DFT results

Calculations on orthorhombic CGeSiSn (space group #25) with MACE-MPA-0 (machine-learned potential) yield a volume of the conventional unit cell (4 atoms) of 72.53 Å³.

Calculations on orthorhombic Li₃NbO₄ (space group #62) with DFT-r2SCAN yield a unit cell volume (32 atoms) of 369.9 Å³ and a volume per atom of 11.56 Å³.

With DFT-r2SCAN, we obtain for orthorhombic B₂GeO₈Sm₂ (space group #60) a cell volume V of 566.8 Å³ and a number of atoms in the cell of 52.

Calculations on hexagonal Co₆PdRh (space group #187) with DFT-r2SCAN yield a conventional cell volume (8 atoms) of 94.16 Å³.